{"compound": "rhombohedral Pb2Pd5V3", "space_group": "R-3m, rhombohedral", "method": "PBE", "net moment per formula unit [μB]": 0.17}
{"compound": "monoclinic Au7Cu11Si2", "space_group": "C2/m, monoclinic", "method": "r2SCAN", "net moment per formula unit [μB]": 0.00}